Task: estimate the r2SCAN with HSE06 band edges result for W on Sb's site in BiSb3O9 (space group P21/m) (site 2a at 0 0 0) (remark: further charges may be stable).
Answer: number of unpaired spins in charge state +1 0.00 and number of unpaired spins in charge state 0 1

Task: estimate the r2SCAN with HSE06 band edges result for N incorporated on the O sublattice in hafnium pyroarsenate (HfAs$_{2}$O$_{7}$) (space group P2$_{1}$/c) (site 4e at 0.46 0.07 0.36) (remark: further charges may be stable).
Answer: number of unpaired spins in charge state +3 0.00, number of unpaired spins in charge state +2 1, number of unpaired spins in charge state 0 1 and number of unpaired spins in charge state -1 0.00

Task: estimate the r2SCAN+rVV10 with HSE06 band edges result for a missing S atom in CdZn$_{4}$Te$_{4}$S (space group Imm2).
Answer: number of unpaired spins in charge state +2 0.00, number of unpaired spins in charge state 0 0.00, number of unpaired spins in charge state -1 1 and number of unpaired spins in charge state -2 0.00

Q: What does r2SCAN with HSE06 band edges give for interstitial Mo in β-MgMoO4 (space group C2/m)?
A: The number of unpaired spins in charge state -1 is 1.